DFT results

Within hybrid DFT (HSE06), Cu₃Te₂O₆I₂ (No. 12) is found to have a theoretical minimum direct band gap of 2.72 eV and a theoretical electronic band gap Eg with SOC included of 2.52 eV.
Nb₃MnO₈ (No. 8) was studied in hybrid DFT (HSE06), where its theoretical minimum direct band gap equals 0.81 eV.
ZrIn₂Se₃ (No. 11) was studied in hybrid DFT (HSE06), where its theoretical minimum direct band gap equals 0.66 eV and its theoretical electronic band gap Eg with SOC included equals 0.59 eV.
OsCa₂N₄ (No. 4) was studied in hybrid DFT (HSE06), where its theoretical minimum direct band gap equals 2.68 eV, its theoretical electronic band gap Eg with SOC included equals 2.59 eV and its theoretical lowest direct energy gap with spin–orbit effects equals 2.68 eV.
Within DFT (r2SCAN), Re₆Ba₁₆O₃₇ (No. 12) is found to have a theoretical minimum direct band gap of 1.69 eV and a theoretical electronic band gap Eg with SOC included of 1.66 eV.
Gd₂O₂CN₂ (No. 164) was studied in hybrid DFT (HSE06), where its theoretical minimum direct band gap equals 5.11 eV and its theoretical electronic band gap Eg with SOC included equals 5.08 eV.
RbTl2MoCl8 (P2/m) was studied in hybrid DFT (HSE06), where its theoretical minimum direct band gap equals 0.72 eV.
VFe₂Se₃ (No. 11) was studied in hybrid DFT (HSE06), where its theoretical minimum direct band gap equals 0.63 eV.